First-principles data

r2SCAN+rVV10 and r2SCAN predicts that Ba$_{2}$MgP$_{2}$ [Ibam, orthorhombic] has a mean longitudinal polar phonon of 29 meV. r2SCAN gives BaGeB2Se6 [P1] a mean longitudinal polar phonon of 17 meV.